Calculated properties

[r2SCAN meta-GGA] WFe2 (I4/mmm): shear modulus = 100 GPa, Young's modulus = 262 GPa
[r2SCAN meta-GGA] Y2Sc2Sn2N (I4/mmm): shear modulus = 54.2 GPa, Young's modulus = 135 GPa, Poisson ratio = 0.24, density = 5.53 g/cm³, hydrostatic bulk modulus = 86.2 GPa, universal anisotropy index = 0.55
[r2SCAN meta-GGA] Ti4GaC2 (Cmcm): shear modulus = 121 GPa, Young's modulus = 295 GPa, Poisson ratio = 0.22, density = 5.21 g/cm³, hydrostatic bulk modulus = 178 GPa, universal anisotropy index = 0.28
[r²SCAN+rVV10] Tl4SnTe3 (I4/mcm): shear modulus = 18 GPa, Young's modulus = 46 GPa
[r2SCAN meta-GGA] SrPd6As4 (P-6m2): shear modulus = 28.5 GPa, Young's modulus = 79.6 GPa, Poisson ratio = 0.40, density = 8.96 g/cm³, hydrostatic bulk modulus = 127 GPa, universal anisotropy index = 0.09
[r2SCAN meta-GGA] Ra4Hf3O10 (I4/mmm): shear modulus = 73 GPa, Young's modulus = 185 GPa
[r2SCAN meta-GGA] Y2AgAl3 (R-3m): shear modulus = 54 GPa, Young's modulus = 134 GPa
[r2SCAN meta-GGA] AlTi3N4 (Pm-3m): shear modulus = 201 GPa, Young's modulus = 489 GPa
[r²SCAN+rVV10] N2O3 (P212121): shear modulus = 4.7 GPa, Young's modulus = 12.3 GPa, Poisson ratio = 0.30, density = 1.92 g/cm³, hydrostatic bulk modulus = 10.4 GPa, universal anisotropy index = 0.69; vs measured: N2O3 (solid): density = 1.782 g/cm³ (78 K)
[r²SCAN+U] V2O3 (P-1): shear modulus = 74.9 GPa, Young's modulus = 199 GPa, Poisson ratio = 0.33, density = 4.79 g/cm³, hydrostatic bulk modulus = 190 GPa, universal anisotropy index = 0.48; vs measured: V2O3 (karelianite, corundum type, R-3c): density = 5.021 g/cm³ (from X-ray cell), bulk modulus = 175 GPa (300 K); V2O3 (α-Al2O3 type (trigonal), R-3c): shear modulus = 81.2 GPa (single crystal, 298 K, Hill average, ultrasonic pulse), Poisson's ratio = 0.294 (single crystal, 298 K, Hill average, ultrasonic pulse)
[r2SCAN meta-GGA] Na3In(PO4)2 (C2/m): shear modulus = 44.7 GPa, Young's modulus = 113 GPa, Poisson ratio = 0.27, density = 3.74 g/cm³, hydrostatic bulk modulus = 80.4 GPa, universal anisotropy index = 0.60
[r2SCAN meta-GGA] Ca2MgZn6 (P-3m1): shear modulus = 16.9 GPa, Young's modulus = 45.7 GPa, Poisson ratio = 0.35, density = 4.69 g/cm³, hydrostatic bulk modulus = 52.2 GPa, universal anisotropy index = 3.8